At the r2SCAN meta-GGA level, Cd$_{5}$Se$_{2}$Te$_{4}$Zn in P3m1 shows a volume of the conventional unit cell (12 atoms) of 383.6 Å³. According to DFT-LDA, zinc-blende silver monobromide has a cell volume of 223.4 Å³ and a number of atoms in the cell of 8. According to PET-OMat-S (machine-learned potential), Mo$_{5}$Ni$_{2}$V in P-4m2 has a unit cell volume (8 atoms) of 113.9 Å³. According to r2SCAN meta-GGA, Li$_{5}$Sr in P6/mmm has a unit cell volume of 164.8 Å³ and a number of formula units Z of 1.